DFT results

RbNa2Tl3I6 (C2/m, No. 12)
functional: vdW-DF-C09
computed minimum direct energy gap: 2.796 eV